DFT results

CuAu-type NaBi | PET-OMAD-S (machine-learned potential) | unit cell volume (Z = 1) 55.57 Å³ | volume per atom 27.79 Å³